r2SCAN+rVV10 run on cesium strontium cadmium iodide Cs₂SrCdI₆ (R3), (101̄4) face finished: surface energy = 0.16 J/m²